First-principles data

PBEsol, harmonic gives Nd1 O1 Sb1 Zn1 (P4/nmm, No. 129) a vibrational entropy at 298 K by PBEsol of 140.8 J/(mol K), a lowest phonon among the waves that double the cell (negative if imaginary) by PBEsol of 16 cm⁻¹, a highest phonon at Γ without the LO shift by PBEsol of 442 cm⁻¹, a mean phonon frequency by PBEsol of 183 cm⁻¹, a zero-point energy by PBEsol of 34.0 meV per atom and a ratio of the lowest phonon gap's upper edge to its lower (1 if there is no gap) by PBEsol of 1.43.

PBEsol, harmonic predicts that CsNd2CuSe4 (Cmcm) has a vibrational entropy at 298 K by PBEsol of 340.0 J/(mol K), a lowest phonon among the waves that double the cell (negative if imaginary) by PBEsol of 20 cm⁻¹, a highest phonon at Γ without the LO shift by PBEsol of 201 cm⁻¹, a mean phonon frequency by PBEsol of 115 cm⁻¹, a zero-point energy by PBEsol of 21.4 meV per atom and a ratio of the lowest phonon gap's upper edge to its lower (1 if there is no gap) by PBEsol of 1.

PBEsol, harmonic gives K2LiCrF6 (Fm-3m) a vibrational entropy at 298 K by PBEsol of 259 J/(mol K), a lowest phonon among the waves that double the cell (negative if imaginary) by PBEsol of 74 cm⁻¹, a highest phonon at Γ without the LO shift by PBEsol of 538 cm⁻¹, a mean phonon frequency by PBEsol of 253 cm⁻¹, a zero-point energy by PBEsol of 47.0 meV per atom and a ratio of the lowest phonon gap's upper edge to its lower (1 if there is no gap) by PBEsol of 1.08.

PBEsol, harmonic predicts that As1 O1 Sb1 Sr4 (I4mm, No. 107) has a vibrational entropy at 298 K by PBEsol of 281.4 J/(mol K), a lowest phonon among the waves that double the cell (negative if imaginary) by PBEsol of 36 cm⁻¹, a highest phonon at Γ without the LO shift by PBEsol of 318 cm⁻¹, a mean phonon frequency by PBEsol of 137 cm⁻¹, a zero-point energy by PBEsol of 25.5 meV per atom and a ratio of the lowest phonon gap's upper edge to its lower (1 if there is no gap) by PBEsol of 1.08.

PBEsol, harmonic predicts that LiCm2HO3 (Immm, No. 71) has a vibrational entropy at 298 K by PBEsol of 2.61 k_B per atom, a lowest phonon among the waves that double the cell (negative if imaginary) by PBEsol of 50 cm⁻¹, a highest phonon at Γ without the LO shift by PBEsol of 1492 cm⁻¹, a mean phonon frequency by PBEsol of 399 cm⁻¹, a zero-point energy by PBEsol of 74.2 meV per atom and a ratio of the lowest phonon gap's upper edge to its lower (1 if there is no gap) by PBEsol of 1.12.